Calculated properties

We ran r²SCAN on NaTi9Ta4NS25 (P1) and found that its unit-cell volume is 877.6 Å³ and its number of formula units Z is 1.
When NiSi2 (Fm-3m) is calculated with r²SCAN, the unit-cell volume is 156.1 Å³, the number of formula units Z is 4 and the volume per atom is 13.01 Å³.
When zirconium hafnium oxide (ZrHfO4) (P-4m2) is calculated with PBEsol, the unit-cell volume is 65.71 Å³ and the number of formula units Z is 1.
When Sr2GeC3H2 (R-3m) is calculated with r²SCAN, the unit-cell volume (hexagonal axes) is 783.8 Å³, the number of formula units Z is 6 and the volume per atom is 16.33 Å³.
When intermetallic Zr4AgGa (I422) is calculated with MACE-MPA-0 (machine-learned potential), the unit-cell volume is 254.9 Å³, the number of formula units Z is 2 and the volume per atom is 21.25 Å³.
When In2GeSe4 (P63mc) is calculated with r2SCAN+rVV10, the unit-cell volume is 344.4 Å³ and the number of formula units Z is 2.
We ran r2SCAN+rVV10 on barium indium bromide (BaIn2Br4) (Pmn2_1) and found that its unit-cell volume (14 atoms) is 465.2 Å³.
When silver zinc tungsten nitride (AgZn18W17N36) (P-6m2) is calculated with r²SCAN, the unit-cell volume is 715.0 Å³ and the number of formula units Z is 1.